First-principles data

* Ge displaced from its lattice site in Ge strained by +2%: VASP (LDA) threshold displacement energy 6.90 eV, return barrier E_b 0.488 eV, ΔV_rel of the defect pair -0.572 Å3